{"compound": "La-Au-Al compound LaAu₁₀Al₂", "space_group": "No. 69", "method": "r²SCAN", "electric field gradient Vzz at La [×10²¹ V/m²]": 7.26, "ηQ(La)": 0.08, "magnitude of the La quadrupole coupling constant [MHz]": 36.1, "maximum lanthanum nuclear quadrupole resonance (NQR) frequency [MHz]": 7.74, "electric field gradient Vzz at Al [×10²¹ V/m²]": 0.43, "ηQ(Al)": 0.86}